AuPS4 [No. 82] by optB86b-vdW → net moment per formula unit 0.00 μB
Cu2ZnSiTe2Se2 [No. 5] by r2SCAN+rVV10 → total magnetic moment 0.00 μB per formula unit
Mg2TiH6 [No. 139] by DFT (r2SCAN) → net moment per formula unit 0.00 μB
Ti2CrIr [No. 225] by mBEEF → magnetic moment per formula unit 0.81 μB